First-principles data

Ga2IrZn in #136
functional: r2SCAN
D_calc: 9.40 g/cm^3
decomposition energy (negative if stable): -38 meV per atom
cohesive energy (E_coh): 4.00 eV/atom
DOS at the Fermi level: 0.06 per eV per atom

CTeTh in #12
functional: vdW-DF3-opt2
D_calc: 7.88 g/cm^3
decomposition energy (negative if stable): 212 meV per atom
DOS at the Fermi level: 0.46 per eV per atom

B2Ru2Y in #70
functional: r2SCAN
D_calc: 7.28 g/cm^3
decomposition energy (negative if stable): -47 meV per atom
cohesive energy (E_coh): 6.44 eV/atom
DOS at the Fermi level: 0.26 per eV per atom

LaMgIO6 in P-31c
functional: PBE
D_calc: 5.12 g/cm^3
cohesive energy (E_coh): 4.68 eV/atom

phosphorus oxynitride (PON) in #160
functional: PBE
D_calc: 2.08 g/cm^3
decomposition energy (negative if stable): 4 meV per atom
cohesive energy (E_coh): 5.05 eV/atom

BaAu2As2 in I4/mmm
functional: r2SCAN
D_calc: 9.64 g/cm^3
decomposition energy (negative if stable): 108 meV per atom
cohesive energy (E_coh): 3.49 eV/atom
DOS at the Fermi level: 0.21 per eV per atom

AlO3Ti in #155
functional: r2SCAN
D_calc: 4.30 g/cm^3
cohesive energy (E_coh): 6.52 eV/atom

B4MgMn2 in #71
functional: r2SCAN
D_calc: 4.73 g/cm^3
decomposition energy (negative if stable): 71 meV per atom
cohesive energy (E_coh): 4.98 eV/atom
DOS at the Fermi level: 0.30 per eV per atom

NaPb in #123
functional: PBEsol
D_calc: 6.949 g/cm^3
mean NN distance: 3.374 Å
length of lattice vector a: 3.374 Å
cell length c: 4.833 Å
avg. NN distance at the Pb site (12 neighbors): 3.388 Å

InPt2Sc2 in #127
functional: r2SCAN
D_calc: 10.38 g/cm^3
decomposition energy (negative if stable): -4 meV per atom
cohesive energy (E_coh): 5.51 eV/atom
DOS at the Fermi level: 0.51 per eV per atom

CsB(OH)4·2H2O in #18, NM calculation
functional: r2SCAN
D_calc: 2.64 g/cm^3
cohesive energy (E_coh): 4.09 eV/atom
experiment: CsB(OH)4(H2O)2 (α, I-4): density 2.51 g/cm³

CaMoO3 in #74
functional: r2SCAN
D_calc: 5.11 g/cm^3
decomposition energy (negative if stable): 56 meV per atom
cohesive energy (E_coh): 5.84 eV/atom
DOS at the Fermi level: 0.33 per eV per atom
experiment: CaMoO3 (perovskite type, Pnma): density 5.171 g/cm³ (X-ray cell volume)